DFT results

Ba₂SnSbAs [P2₁/m, no. 11], n-type carriers by r²SCAN+SOC (remark: The undoped crystal's own electrons and holes change the coefficient by 10 μV/K or more up to 10¹⁸ per cm³ at 300 K, up to 10¹⁹ at 600 K and up to 10¹⁹ at 900 K, and the second set's often at heavier doping and lower temperature too. Those values hang on the gap, and on giving electrons and holes the same relaxation time. r2SCAN usually makes a gap too narrow. HSE06 gives these bands a gap of 0.28 eV) → Seebeck coefficient at 600 K (doping 1e+18 per cm³) -114 μV/K, Seebeck coefficient at 600 K (doping 1e+19 per cm³) -155 μV/K, Seebeck coefficient at 600 K (doping 1e+20 per cm³) -100 μV/K
C₃H₈CaNO₇P [P2₁, no. 4], hole transport by HSE06+SOC (remark: The holes are so heavy that they may hop rather than move in bands, which the calculation assumes) → Seebeck coefficient at 600 K (doping 1e+18 per cm³) 788 μV/K, Seebeck coefficient at 600 K (doping 1e+19 per cm³) 590 μV/K, Seebeck coefficient at 600 K (doping 1e+20 per cm³) 391 μV/K, Seebeck coefficient at 600 K (doping 1e+21 per cm³) 189 μV/K
Ca2GaAlO5 [Ima2], holes by r²SCAN+SOC → Seebeck coefficient at 600 K (doping 1e+18 per cm³) 655 μV/K, Seebeck coefficient at 600 K (doping 1e+19 per cm³) 457 μV/K, Seebeck coefficient at 600 K (doping 1e+20 per cm³) 259 μV/K, Seebeck coefficient at 600 K (doping 1e+21 per cm³) 80 μV/K
Ge2TeS [P21/m], holes by r²SCAN+SOC (remark: The undoped crystal's own electrons and holes change the coefficient by 10 μV/K or more up to 10¹⁸ per cm³ at 600 K and up to 10¹⁹ at 900 K, and the second set's often at heavier doping and lower temperature too. Those values hang on the gap, and on giving electrons and holes the same relaxation time. r2SCAN usually makes a gap too narrow. HSE06 gives these bands a gap of 0.83 eV) → Seebeck coefficient at 600 K (doping 1e+18 per cm³) 574 μV/K, Seebeck coefficient at 600 K (doping 1e+19 per cm³) 402 μV/K, Seebeck coefficient at 600 K (doping 1e+20 per cm³) 242 μV/K, Seebeck coefficient at 600 K (doping 1e+21 per cm³) 96 μV/K
SbO₂F [Cc, no. 9], hole transport by r²SCAN+SOC (remark: The holes are so heavy that they may hop rather than move in bands, which the calculation assumes) → Seebeck coefficient at 600 K (doping 1e+18 per cm³) 864 μV/K, Seebeck coefficient at 600 K (doping 1e+19 per cm³) 665 μV/K, Seebeck coefficient at 600 K (doping 1e+20 per cm³) 467 μV/K, Seebeck coefficient at 600 K (doping 1e+21 per cm³) 272 μV/K
Al₂WO₆ [P-31m, no. 162], hole transport by r²SCAN+SOC → Seebeck coefficient at 600 K (doping 1e+18 per cm³) 664 μV/K, Seebeck coefficient at 600 K (doping 1e+19 per cm³) 466 μV/K, Seebeck coefficient at 600 K (doping 1e+20 per cm³) 279 μV/K, Seebeck coefficient at 600 K (doping 1e+21 per cm³) 143 μV/K
CdSnSbP [I2₁2₁2₁, no. 24], n-type carriers by HSE06+SOC → Seebeck coefficient at 600 K (doping 1e+18 per cm³) -205 μV/K, Seebeck coefficient at 600 K (doping 1e+19 per cm³) -94 μV/K
LiAlSe₂ [Pna2₁, no. 33], hole transport by r²SCAN+SOC → Seebeck coefficient at 600 K (doping 1e+18 per cm³) 655 μV/K, Seebeck coefficient at 600 K (doping 1e+19 per cm³) 458 μV/K, Seebeck coefficient at 600 K (doping 1e+20 per cm³) 269 μV/K, Seebeck coefficient at 600 K (doping 1e+21 per cm³) 113 μV/K
SrSbF5 [Pbcm], electrons by r²SCAN+SOC → Seebeck coefficient at 600 K (doping 1e+18 per cm³) -612 μV/K, Seebeck coefficient at 600 K (doping 1e+19 per cm³) -416 μV/K, Seebeck coefficient at 600 K (doping 1e+20 per cm³) -235 μV/K, Seebeck coefficient at 600 K (doping 1e+21 per cm³) -89 μV/K
Na2ZnAlF7 [Imma], holes by HSE06+SOC → Seebeck coefficient at 600 K (doping 1e+18 per cm³) 735 μV/K, Seebeck coefficient at 600 K (doping 1e+19 per cm³) 536 μV/K, Seebeck coefficient at 600 K (doping 1e+20 per cm³) 339 μV/K, Seebeck coefficient at 600 K (doping 1e+21 per cm³) 147 μV/K
Li6O(PO4)Br [F-43m], holes by r²SCAN+SOC (remark: The holes are so heavy that they may hop rather than move in bands, which the calculation assumes) → Seebeck coefficient at 600 K (doping 1e+18 per cm³) 903 μV/K, Seebeck coefficient at 600 K (doping 1e+19 per cm³) 705 μV/K, Seebeck coefficient at 600 K (doping 1e+20 per cm³) 507 μV/K, Seebeck coefficient at 600 K (doping 1e+21 per cm³) 309 μV/K
NaHoS₂ [R-3m, no. 166], n-type carriers by DFT-HSE06 → Seebeck coefficient at 600 K (doping 1e+18 per cm³) -620 μV/K, Seebeck coefficient at 600 K (doping 1e+19 per cm³) -422 μV/K, Seebeck coefficient at 600 K (doping 1e+20 per cm³) -230 μV/K, Seebeck coefficient at 600 K (doping 1e+21 per cm³) -80 μV/K